Formula; Symmetry; Theory; Energy of formation [eV per atom]
Sc2ZrRh3; P4/mmm, tetragonal; r²SCAN; -0.98
ScZrAl6; Fm-3m, cubic; r²SCAN; -0.50
Sr2YPt9; R-3m, rhombohedral; r²SCAN; -0.82
MnAlZrO5; P21/c, monoclinic; r²SCAN+U; -3.05